Simulation summary

HgZnSeTe (space group R3m) by PBEsol → unit cell volume (hexagonal axes, 12 atoms) 340.2 Å³